Computed values

We ran rVV10 on Fe2CoPt2Ni in No. 99 (remark: another spin order may be lower) and found that its magnetic moment is 8.77 μB per formula unit.

We ran PBE+U on RbK2Fe3F9 in No. 194 (remark: another spin order may be lower) and found that its magnetic moment is 8.00 μB per formula unit.

We ran r2SCAN+rVV10 on YAgSb2 in No. 129 and found that its magnetic moment is 0.00 μB per formula unit.

We ran SCAN+rVV10 on Co2Ag3Ru3 in No. 38 (remark: another spin order may be lower) and found that its magnetic moment is 5.73 μB per formula unit.

We ran r2SCAN+rVV10 on Ta2CSe2 in No. 164 and found that its magnetic moment is 0.00 μB per formula unit.

We ran DFT (PBEsol) on L10-ordered FeAu and found that its magnetic moment is 2.92 μB per formula unit.

When InAl3Te6 in No. 6 is calculated with DFT (r2SCAN), the magnetic moment is 0.00 μB per formula unit.

We ran DFT (r2SCAN) on LaPa3N4 in No. 65 and found that its magnetic moment is 0.00 μB per formula unit.

We ran DFT (r2SCAN) on HfRhGa in No. 189 and found that its magnetic moment is 0.00 μB per formula unit.

When Mg2Ni2B3C2 in No. 139 is calculated with DFT (PBE), the magnetic moment is 0.00 μB per formula unit.

We ran DFT (r2SCAN) on Dy2O2(CN2) in No. 164 (remark: 4f moments left out) and found that its magnetic moment is 0.00 μB per formula unit.

When Ga7B3 in P-3 is calculated with DFT (r2SCAN), the magnetic moment is 0.00 μB per formula unit.

When MgP4 in No. 14 is calculated with r2SCANh, the magnetic moment is 0.00 μB per formula unit.

We ran r2SCAN+rVV10 on RbSrMg2Sn2 in No. 129 and found that its magnetic moment is 0.00 μB per formula unit.

When SrBe2(PO4)2 in No. 146 is calculated with DFT (r2SCAN), the magnetic moment is 0.00 μB per formula unit.

When Nb4VN5 in I4/mmm is calculated with hybrid DFT (HSE06) (remark: another spin order may be lower), the magnetic moment is 1.97 μB per formula unit.

When Ba2Co5P4 in No. 12 is calculated with DFT (r2SCAN), the magnetic moment is 0.00 μB per formula unit.

We ran DFT (r2SCAN) on CuZrTi2S6 in R-3 and found that its magnetic moment is 0.00 μB per formula unit.

When Cs3MgNi2F9 in No. 194 is calculated with DFT (r2SCAN) (remark: another spin order may be lower), the magnetic moment is 4.00 μB per formula unit.

We ran r2SCAN+rVV10 on NaTlSe in No. 156 and found that its magnetic moment is 0.00 μB per formula unit.

When Ta7Ni16Be6 in No. 225 is calculated with DFT (r2SCAN), the magnetic moment is 0.00 μB per formula unit.

When TlLaO2 in No. 166 is calculated with DFT (r2SCAN), the magnetic moment is 0.00 μB per formula unit.

When Li2PdCu in Fm-3m is calculated with DFT (PBEsol), the magnetic moment is 0.00 μB per formula unit.

When ReWTe4 in No. 164 is calculated with OFR2 (remark: another spin order may be lower), the magnetic moment is 0.85 μB per formula unit.

We ran DFT (PBEsol) on Ta4Ru3 in R-3m and found that its magnetic moment is 0.00 μB per formula unit.

We ran r2SCAN+U+rVV10 on CoIrCl6 in No. 1 and found that its magnetic moment is 2.0 μB per formula unit.

When NdNi4Cd in No. 216 is calculated with PBEsol+SOC (remark: another spin order may be lower), the magnetic moment is 2.28 μB per formula unit.

When RbMnW2O8 in No. 15 is calculated with PBE+U (remark: another spin order may be lower), the magnetic moment is 4.00 μB per formula unit.

We ran DFT (PBEsol) on TiAlCoCu2 in No. 63 (remark: another spin order may be lower) and found that its magnetic moment is 0.71 μB per formula unit.

We ran r2SCAN+rVV10 on Rb2(N3)Br in No. 127 and found that its magnetic moment is 0.00 μB per formula unit.

When YCoGe in Pnma is calculated with DFT (r2SCAN), the magnetic moment is 0.00 μB per formula unit.

We ran r2SCAN+rVV10 on NbTaCo2 in P4/mmm (remark: another spin order may be lower) and found that its magnetic moment is 3.67 μB per formula unit.